crystal & symmetry & system & theory & transition level ε(0/+) measured from the VBM [eV] & donor ionization energy (0/+) [eV] \\
\hline
CdZn3S4 & P-43m & Al on Zn's site & DFT-HSE06 & 2.91 & 0.03 \\